Calculated properties

## Pt₁₃B₂ in P-1, #2, zinc interstitial (Znᵢ)
r2SCAN results
remark: for that concentration alone, with the framework broken
binding energy of one added Zn atom: -0.98 eV